Computed values

At the r2SCAN level, Si(001)/SiO2 interface with roughness and interstitial K (incorporated dose: 0.42x10^14 at/cm2) (remark: a nearly equal site gives another shift; includes band bending; an idealized interface; this method failed its lab check) shows a dopant-induced potential step at the SiO2/Si interface (positive when SiO2 bands rise relative to Si) of -1.16 eV.